Computed values

LiTaIrAl intermetallic [No. 216] / DFT (PBEsol) / incompressibility: 190 GPa
C10H14MnO12 [No. 15] / r2SCAN+U+rVV10 / manganese electric field gradient (Vzz): -1.66 ×10²¹ V/m² / EFG asymmetry parameter η at the Mn site: 0.12 / modulus of the manganese nuclear quadrupole coupling e²Qq/h: 13.2 MHz / highest ν_NQR(Mn): 3.96 MHz
TiAuZn6 [P4/mmm] / DFT (r2SCAN) / interband ε2 at 3 eV: 18 / interband ε2 at 5 eV: 6.4
Fr4RhO5 (francium rhodium oxide) [No. 79] / DFT (r2SCAN) / francium electric field gradient (Vzz): -28.6 ×10²¹ V/m² / EFG asymmetry parameter η at the Fr site: 0.92 / rhodium electric field gradient (Vzz): 21.5 ×10²¹ V/m² / EFG asymmetry parameter η at the Rh site: 0.00